r²SCAN predicts that BaMgIn in Pnma has a V/N of 33.5 Å^3/atom.
r²SCAN predicts that ZrTiN in Pmmn has a V/N of 14.4 Å^3/atom.